Y2Br2F (C2/m, No. 12)
functional: r2SCAN+rVV10
conduction-band density-of-states effective mass: 4.6 m₀
effective density of states in the conduction band at room temperature: 2.5e+20 cm⁻³
energy offset of the second conduction band from the first: 0.01 eV
mh*: 2.7 m₀
DOS effective mass m*_DOS (holes): 4.3 m₀
NV (300 K): 2.2e+20 cm⁻³

strontium nitride fluoride (Sr2NF) (I4_1/amd, No. 141)
functional: r²SCAN
conduction-band density-of-states effective mass: 0.34 m₀
effective density of states in the conduction band at room temperature: 4.9e+18 cm⁻³
energy offset of the second conduction band from the first: 0.27 eV
mh*: 1.1 m₀
DOS effective mass m*_DOS (holes): 2.9 m₀
NV (300 K): 1.2e+20 cm⁻³

K3Sc2UTe6 (C2/m, No. 12)
functional: r2SCAN+rVV10
conduction-band density-of-states effective mass: 1.3 m₀
effective density of states in the conduction band at room temperature: 3.9e+19 cm⁻³
ΔE to next CB (same spin): 0.01 eV
mh*: 18 m₀
DOS effective mass m*_DOS (holes): 11 m₀
NV (300 K): 8.7e+20 cm⁻³

PbSb2Te4 (R-3m, No. 166)
functional: r2SCAN+rVV10
conduction-band density-of-states effective mass: 0.24 m₀
effective density of states in the conduction band at room temperature: 2.9e+18 cm⁻³
energy offset of the second conduction band from the first: 0.18 eV
mh*: 0.18 m₀
DOS effective mass m*_DOS (holes): 0.18 m₀
NV (300 K): 2e+18 cm⁻³

C18H13ClN2O2 (P-1, No. 2)
functional: r2SCAN+rVV10
conduction-band density-of-states effective mass: 2.7 m₀
effective density of states in the conduction band at room temperature: 1.1e+20 cm⁻³
energy offset of the second conduction band from the first: 0.11 eV
mh*: 4.0 m₀
DOS effective mass m*_DOS (holes): 5.3 m₀
NV (300 K): 3.1e+20 cm⁻³

Ba2LaNbO6 (R-3, No. 148)
functional: r²SCAN
conduction-band density-of-states effective mass: 2.9 m₀
effective density of states in the conduction band at room temperature: 1.3e+20 cm⁻³
energy offset of the second conduction band from the first: 0.09 eV
mh*: 3.0 m₀
DOS effective mass m*_DOS (holes): 11 m₀
NV (300 K): 8.9e+20 cm⁻³

LiSr2OsN4 (P2_1/m, No. 11)
functional: r²SCAN
conduction-band density-of-states effective mass: 8.0 m₀
effective density of states in the conduction band at room temperature: 5.6e+20 cm⁻³
ΔE to next CB (same spin): 0.00 eV
mh*: 3.6 m₀
DOS effective mass m*_DOS (holes): 8.4 m₀
NV (300 K): 6.1e+20 cm⁻³

Rb3Nb2Br9 (P6_3/mmc, No. 194)
functional: r2SCAN+rVV10
conduction-band density-of-states effective mass: 9.0 m₀
effective density of states in the conduction band at room temperature: 6.8e+20 cm⁻³
ΔE to next CB (same spin): 0.00 eV
mh*: 3.2 m₀
DOS effective mass m*_DOS (holes): 4.7 m₀
NV (300 K): 2.6e+20 cm⁻³

Ba2ZnPuS5 (Cmc2_1, No. 36)
functional: r2SCAN+rVV10
conduction-band density-of-states effective mass: 7.2 m₀
effective density of states in the conduction band at room temperature: 4.8e+20 cm⁻³
ΔE to next CB (same spin): 0.00 eV
separation between the spin-up and spin-down conduction band minima: 1.34 eV
mh*: 3.3 m₀
DOS effective mass m*_DOS (holes): 2.6 m₀

SrFe2O4 (P21/m)
functional: r2SCAN+U
conduction-band density-of-states effective mass: 7.6 m₀
effective density of states in the conduction band at room temperature: 5.3e+20 cm⁻³
ΔE to next CB (same spin): 0.06 eV
mh*: 2.0 m₀
DOS effective mass m*_DOS (holes): 4.2 m₀
NV (300 K): 2.2e+20 cm⁻³

KCrUO6 (P2_1/c, No. 14)
functional: r2SCAN+U
conduction-band density-of-states effective mass: 20 m₀
effective density of states in the conduction band at room temperature: 2.2e+21 cm⁻³
ΔE to next CB (same spin): 0.00 eV
mh*: 49 m₀
DOS effective mass m*_DOS (holes): 18 m₀
NV (300 K): 1.9e+21 cm⁻³

Ba4GeI4 (C2/m, No. 12)
functional: r2SCAN+rVV10
conduction-band density-of-states effective mass: 0.59 m₀
effective density of states in the conduction band at room temperature: 1.1e+19 cm⁻³
energy offset of the second conduction band from the first: 0.68 eV
mh*: 2.0 m₀
DOS effective mass m*_DOS (holes): 4.6 m₀
NV (300 K): 2.5e+20 cm⁻³

NaMnSb (P4/nmm, No. 129)
functional: r²SCAN
conduction-band density-of-states effective mass: 2.3 m₀
effective density of states in the conduction band at room temperature: 8.7e+19 cm⁻³
ΔE to next CB (same spin): 0.00 eV
mh*: 0.63 m₀
DOS effective mass m*_DOS (holes): 2.4 m₀
NV (300 K): 9.1e+19 cm⁻³

CaTiSi2O7 (C2, No. 5)
functional: r²SCAN
conduction-band density-of-states effective mass: 12 m₀
effective density of states in the conduction band at room temperature: 1e+21 cm⁻³
energy offset of the second conduction band from the first: 0.10 eV
mh*: 3.1 m₀
DOS effective mass m*_DOS (holes): 3.6 m₀
NV (300 K): 1.7e+20 cm⁻³

cadmium tetraphosphide (CdP4) (P2_1/c, No. 14)
functional: r²SCAN
conduction-band density-of-states effective mass: 0.89 m₀
effective density of states in the conduction band at room temperature: 2.1e+19 cm⁻³
energy offset of the second conduction band from the first: 0.35 eV
mh*: 0.27 m₀
DOS effective mass m*_DOS (holes): 0.30 m₀
NV (300 K): 4.1e+18 cm⁻³

CuCrHfS4 (Imma, No. 74)
functional: r²SCAN
conduction-band density-of-states effective mass: 0.35 m₀
effective density of states in the conduction band at room temperature: 5.3e+18 cm⁻³
ΔE to next CB (same spin): 0.20 eV
mh*: 0.83 m₀
DOS effective mass m*_DOS (holes): 1.3 m₀
NV (300 K): 3.6e+19 cm⁻³

CuFeCr2O7 (P1)
functional: r2SCAN+U
conduction-band density-of-states effective mass: 2.0 m₀
effective density of states in the conduction band at room temperature: 7.2e+19 cm⁻³
ΔE to next CB (same spin): 0.38 eV
separation between the spin-up and spin-down conduction band minima: 1.26 eV
mh*: 2.4 m₀
DOS effective mass m*_DOS (holes): 1.7 m₀

K3PbMn2Cl9 (P-3m1, No. 164)
functional: r2SCAN+U+rVV10
conduction-band density-of-states effective mass: 4.0 m₀
effective density of states in the conduction band at room temperature: 2e+20 cm⁻³
ΔE to next CB (same spin): 0.34 eV
mh*: 2.4 m₀
DOS effective mass m*_DOS (holes): 3.6 m₀
NV (300 K): 1.7e+20 cm⁻³

Fe2CrTi3(PO4)6 (P1, No. 1)
functional: r2SCAN+U
conduction-band density-of-states effective mass: 9.2 m₀
effective density of states in the conduction band at room temperature: 7e+20 cm⁻³
ΔE to next CB (same spin): 0.11 eV
separation between the spin-up and spin-down conduction band minima: 0.17 eV
DOS effective mass m*_DOS (holes): 13 m₀
NV (300 K): 1.2e+21 cm⁻³

RbKSrH4 (I4mm)
functional: r2SCAN+rVV10
conduction-band density-of-states effective mass: 2.8 m₀
effective density of states in the conduction band at room temperature: 1.2e+20 cm⁻³
energy offset of the second conduction band from the first: 0.80 eV
mh*: 2.7 m₀
DOS effective mass m*_DOS (holes): 11 m₀
NV (300 K): 9.5e+20 cm⁻³

YPuO5 (C2/c, No. 15)
functional: r²SCAN
conduction-band density-of-states effective mass: 4.3 m₀
effective density of states in the conduction band at room temperature: 2.2e+20 cm⁻³
ΔE to next CB (same spin): 0.02 eV
mh*: 3.2 m₀
DOS effective mass m*_DOS (holes): 7.0 m₀
NV (300 K): 4.6e+20 cm⁻³

InGeTaO6 (P-31c, No. 163)
functional: r²SCAN
conduction-band density-of-states effective mass: 0.42 m₀
effective density of states in the conduction band at room temperature: 6.8e+18 cm⁻³
energy offset of the second conduction band from the first: 0.16 eV
mh*: 3.5 m₀
DOS effective mass m*_DOS (holes): 13 m₀
NV (300 K): 1.1e+21 cm⁻³

Rb5AsSe4Cl2 (Amm2, No. 38)
functional: r2SCAN+rVV10
conduction-band density-of-states effective mass: 2.0 m₀
effective density of states in the conduction band at room temperature: 7.4e+19 cm⁻³
energy offset of the second conduction band from the first: 1.82 eV
mh*: 2.4 m₀
DOS effective mass m*_DOS (holes): 3.4 m₀
NV (300 K): 1.6e+20 cm⁻³

CsMn2V2O7Cl (Pma2)
functional: r2SCAN+U
conduction-band density-of-states effective mass: 11 m₀
effective density of states in the conduction band at room temperature: 9.5e+20 cm⁻³
ΔE to next CB (same spin): 0.00 eV
mh*: 8.1 m₀
DOS effective mass m*_DOS (holes): 9.8 m₀
NV (300 K): 7.7e+20 cm⁻³

Y2InO4Br (Cmcm, No. 63)
functional: r²SCAN
conduction-band density-of-states effective mass: 0.42 m₀
effective density of states in the conduction band at room temperature: 6.8e+18 cm⁻³
energy offset of the second conduction band from the first: 1.00 eV
mh*: 2.7 m₀
DOS effective mass m*_DOS (holes): 5.2 m₀
NV (300 K): 3e+20 cm⁻³

BiInO3 (Pna21)
functional: r²SCAN
conduction-band density-of-states effective mass: 2.1 m₀
effective density of states in the conduction band at room temperature: 7.8e+19 cm⁻³
energy offset of the second conduction band from the first: 0.00 eV
mh*: 3.1 m₀
DOS effective mass m*_DOS (holes): 7.8 m₀
NV (300 K): 5.4e+20 cm⁻³

Cs3TaS4 (Pnma, No. 62)
functional: r2SCAN+rVV10
conduction-band density-of-states effective mass: 2.3 m₀
effective density of states in the conduction band at room temperature: 8.8e+19 cm⁻³
energy offset of the second conduction band from the first: 0.02 eV
mh*: 11 m₀
DOS effective mass m*_DOS (holes): 9.7 m₀
NV (300 K): 7.6e+20 cm⁻³

NaCrPuO6 (P2_1/c, No. 14)
functional: r²SCAN
conduction-band density-of-states effective mass: 15 m₀
effective density of states in the conduction band at room temperature: 1.5e+21 cm⁻³
ΔE to next CB (same spin): 0.00 eV
DOS effective mass m*_DOS (holes): 22 m₀
NV (300 K): 2.6e+21 cm⁻³
spacing between the uppermost valence band and the next one of like spin: 0.00 eV

Sc2In4O9 (P-3c1, No. 165)
functional: r²SCAN
conduction-band density-of-states effective mass: 0.32 m₀
effective density of states in the conduction band at room temperature: 4.6e+18 cm⁻³
energy offset of the second conduction band from the first: 0.82 eV
mh*: 2.1 m₀
DOS effective mass m*_DOS (holes): 3.0 m₀
NV (300 K): 1.3e+20 cm⁻³

barium tellurite (BaTeO3) (Pnma, No. 62)
functional: r²SCAN
conduction-band density-of-states effective mass: 6.3 m₀
effective density of states in the conduction band at room temperature: 4e+20 cm⁻³
energy offset of the second conduction band from the first: 0.00 eV
mh*: 1.5 m₀
DOS effective mass m*_DOS (holes): 1.6 m₀
NV (300 K): 5e+19 cm⁻³

Na6MnO4 (P6_3mc, No. 186)
functional: r2SCAN+U
conduction-band density-of-states effective mass: 0.19 m₀
effective density of states in the conduction band at room temperature: 2.1e+18 cm⁻³
ΔE to next CB (same spin): 2.94 eV
separation between the spin-up and spin-down conduction band minima: 0.30 eV
mh*: 22 m₀
DOS effective mass m*_DOS (holes): 26 m₀

C4H4ClN3 (P2_1/c, No. 14)
functional: r2SCAN+rVV10
conduction-band density-of-states effective mass: 5.0 m₀
effective density of states in the conduction band at room temperature: 2.8e+20 cm⁻³
energy offset of the second conduction band from the first: 0.04 eV
mh*: 12 m₀
DOS effective mass m*_DOS (holes): 14 m₀
NV (300 K): 1.3e+21 cm⁻³